First-principles data

DFT-PBEsol predicts that the Ta2Pd3(110) surface [I4/mmm] (6.0 Å slab) has a calculated band gap of 0.00 eV. DFT-HSE06 gives MgRuGe [I4mm] a calculated band gap of 0.00 eV. DFT-HSE06 predicts that Ba2Ca3O(O2)4 [C2] has a calculated band gap of 5.40 eV. r²SCAN+D3(BJ)-ATM gives a sheet of InGa2TeSe2 [Cm] (number of layers: 1) a calculated band gap of 1.67 eV. r²SCAN+rVV10 gives Sc3Se3S [C2/m] a calculated band gap of 0.00 eV. DFT-HSE06 predicts that KNO3 [R3m] has a calculated band gap of 5.12 eV. DFT-r2SCAN predicts that Fe5Rh [C2/m] has a calculated band gap of 0.00 eV. DFT-PBEsol gives orthorhombic tridymite (SiO2) [C2221] a calculated band gap of 5.59 eV. As measured, SiO2 (amorphous, fused silica) has a band gap of 9.0 eV (298 K).